r²SCAN+D4 gives monoclinic CuTe2Br (space group P21/c) a net moment of 0.00 μB per formula unit.
r2SCAN predicts that rhombohedral NiSc7Br12 (space group R-3) (remark: the magnetic order is undecided) has a net moment of 1.0 μB per formula unit.
r2SCAN gives CsIr3O6 (space group P63/m) (remark: the magnetic order is undecided) a net moment of 0.64 μB per formula unit.
r2SCAN gives monoclinic Mn3Au11 (space group C2/m) a net moment of 0.00 μB per formula unit.
r2SCAN predicts that monoclinic Na2CdSiO4 (space group Pc) has a net moment of 0.00 μB per formula unit.
PBEsol+SOC gives tetragonal MnNiPt6 (space group I4/mmm) (remark: another spin order may be lower) a net moment of 4.95 μB per formula unit.
PBEsol gives tetragonal Ba3Sr2Sc4NbO13 (space group P4/mmm) a net moment of 0.00 μB per formula unit.
PBEsol predicts that In2FeCo9N3 (space group P-3m1) (remark: another spin order may be lower) has a net moment of 12.14 μB per formula unit.
PBE gives rhombohedral CrF3 (space group R-3c) (remark: other calculations of this phase find no net moment) a net moment of 3.0 μB per formula unit.
r2SCAN predicts that Zn2SiO4-II has a net moment of 0.00 μB per formula unit.
r2SCAN gives Re5Ge3 (space group I4/mcm) a net moment of 0.00 μB per formula unit.
r2SCAN gives monoclinic Sr2TaO3(BO3) (space group P21) a net moment of 0.00 μB per formula unit.
r2SCAN predicts that tetragonal ScFe2P2 (space group I4/mmm) has a net moment of 0.00 μB per formula unit.
r2SCAN predicts that orthorhombic CaPbAl4O8 (space group Imm2) has a net moment of 0.00 μB per formula unit.
r²SCANh predicts that triclinic Mg15BeGe8Si8N32 (space group P1) has a net moment of 0.00 μB per formula unit.
LDA gives tetragonal Hf2FeAl (space group P4/mmm) (remark: other calculations of this phase find no net moment) a net moment of 0.84 μB per formula unit.
r2SCAN gives rhombohedral Hf3ZrFe8 (space group R3m) (remark: another spin order may be lower) a net moment of 14.58 μB per formula unit.
HSE03 predicts that tetragonal MnPtCu2 (space group P4/mmm) has a net moment of 4.75 μB per formula unit.
PBE+D3(BJ) predicts that hexagonal VSSe (space group P63mc) (remark: other calculations of this phase find no net moment) has a net moment of 0.79 μB per formula unit.
PBE predicts that tetragonal BaMnO4 (space group I41/amd) has a net moment of 1.00 μB per formula unit.
r2SCAN gives monoclinic IrP2 (space group P21/c) a net moment of 0.00 μB per formula unit.
r2SCAN predicts that tetragonal Mo5B3 (space group I4/mcm) has a net moment of 0.00 μB per formula unit.
r2SCAN gives orthorhombic Ti3Nb2Rh (space group Cmmm) a net moment of 0.00 μB per formula unit.
r²SCAN+rVV10 gives orthorhombic Tl2NiSe2 (space group Pbam) a net moment of 0.00 μB per formula unit.